Sr2Mn3Sb2O2 (space group I4/mmm) by r²SCAN → number of 3d electrons per manganese atom in filled states 5.4, Mn 3d-band center vs. EF (occupied states) -3.90 eV, number of 5s electrons per antimony atom in filled states 1.7, Sb 5s-band center vs. EF (occupied states) -10.30 eV, number of 5p electrons per antimony atom in filled states 4.5, Sb 5p-band center vs. EF (occupied states) -3.36 eV
Tl3Mn2PaTe6 (space group C2/m) by r²SCAN+rVV10 → number of 5f electrons per protactinium atom in filled states 1.7, band center ε_5f − E_VBM of occupied Pa states -1.13 eV, number of 5s electrons per tellurium atom in filled states 1.7, band center ε_5s − E_VBM of occupied Te states -10.81 eV, number of 5p electrons per tellurium atom in filled states 4.5, band center ε_5p − E_VBM of occupied Te states -2.33 eV
CsSrScBr6 (space group P-31c) by r²SCAN+rVV10 → number of 5p electrons per cesium atom in filled states 6.0, band center ε_5p − E_VBM of occupied Cs states -6.20 eV, number of 3d electrons per scandium atom in filled states 1.5, number of 4p electrons per bromine atom in filled states 5.6, band center ε_4p − E_VBM of occupied Br states -0.94 eV
La2SeF4 (space group P42/mnm) by r²SCAN → number of 2p electrons per fluorine atom in filled states 5.5, band center ε_2p − E_VBM of occupied F states -4.00 eV
Mn3Pd12Ga (space group P4/mmm) by r²SCAN → number of 4p electrons per gallium atom in filled states 2.0, Ga 4p-band center vs. EF (occupied states) -3.90 eV
FePd7Cu4 (space group P-3m1) by r²SCAN → number of 3d electrons per iron atom in filled states 6.3, Fe 3d-band center vs. EF (occupied states) -4.14 eV, number of 4d electrons per palladium atom in filled states 9.4, Pd 4d-band center vs. EF (occupied states) -2.70 eV, number of 3d electrons per copper atom in filled states 9.8, Cu 3d-band center vs. EF (occupied states) -2.21 eV
MgNbRuIr (space group F-43m) by r²SCAN → number of 4d electrons per niobium atom in filled states 4.2, Nb 4d-band center vs. EF (occupied states) -3.70 eV, number of 4d electrons per ruthenium atom in filled states 7.5, Ru 4d-band center vs. EF (occupied states) -2.86 eV, number of 5d electrons per iridium atom in filled states 8.1, Ir 5d-band center vs. EF (occupied states) -3.75 eV
C16H18 (space group P21/c) by r²SCAN+rVV10 → number of 2p electrons per carbon atom in filled states 3.2, band center ε_2p − E_VBM of occupied C states -4.44 eV, number of 1s electrons per hydrogen atom in filled states 0.7, band center ε_1s − E_VBM of occupied H states -4.78 eV
SrAu6InSb2 (space group Cmcm) by r²SCAN → number of 5s electrons per antimony atom in filled states 1.8, Sb 5s-band center vs. EF (occupied states) -9.65 eV, number of 5p electrons per antimony atom in filled states 3.7, Sb 5p-band center vs. EF (occupied states) -3.37 eV
La6C2O2N (space group C2/m) by r²SCAN → number of 2p electrons per oxygen atom in filled states 4.8, O 2p-band center vs. EF (occupied states) -4.56 eV, number of 2p electrons per nitrogen atom in filled states 3.9, N 2p-band center vs. EF (occupied states) -2.76 eV
Ca6EuO(PO4)4 (space group R-3m) by r²SCAN → number of 5d electrons per europium atom in filled states 0.6, band center ε_5d − E_VBM of occupied Eu states -6.90 eV, number of 4f electrons per europium atom in filled states 7.0, band center ε_4f − E_VBM of occupied Eu states -0.10 eV, number of 3p electrons per phosphorus atom in filled states 1.0, band center ε_3p − E_VBM of occupied P states -8.91 eV
Cs2AgGdCl6 (space group Fm-3m) by r²SCAN+rVV10 → number of 5p electrons per cesium atom in filled states 6.0, band center ε_5p − E_VBM of occupied Cs states -7.11 eV, number of 4d electrons per silver atom in filled states 9.9, band center ε_4d − E_VBM of occupied Ag states -1.55 eV, number of 5d electrons per gadolinium atom in filled states 1.7, number of 4f electrons per gadolinium atom in filled states 7.1
C5H5NCl2 (space group P21/m) by r²SCAN+rVV10 → number of 2p electrons per carbon atom in filled states 2.7, band center ε_2p − E_VBM of occupied C states -5.41 eV, number of 1s electrons per hydrogen atom in filled states 0.6, band center ε_1s − E_VBM of occupied H states -6.34 eV, number of 2p electrons per nitrogen atom in filled states 3.5, band center ε_2p − E_VBM of occupied N states -6.78 eV
CsCeF5 (space group Immm) by r²SCAN → number of 5p electrons per cesium atom in filled states 6.0, band center ε_5p − E_VBM of occupied Cs states -4.00 eV, number of 5d electrons per cerium atom in filled states 1.1, band center ε_5d − E_VBM of occupied Ce states -1.85 eV, number of 4f electrons per cerium atom in filled states 0.8, band center ε_4f − E_VBM of occupied Ce states -0.81 eV
CaPdAl (space group Imma) by r²SCAN → number of 4d electrons per palladium atom in filled states 9.5, Pd 4d-band center vs. EF (occupied states) -3.26 eV, number of 3p electrons per aluminum atom in filled states 2.7, Al 3p-band center vs. EF (occupied states) -2.44 eV
SrEuCl2F2 (space group P4mm) by r²SCAN → number of 5d electrons per europium atom in filled states 0.8, band center ε_5d − E_VBM of occupied Eu states -6.90 eV, number of 4f electrons per europium atom in filled states 7.0, band center ε_4f − E_VBM of occupied Eu states -0.10 eV, number of 3p electrons per chlorine atom in filled states 5.6, band center ε_3p − E_VBM of occupied Cl states -5.76 eV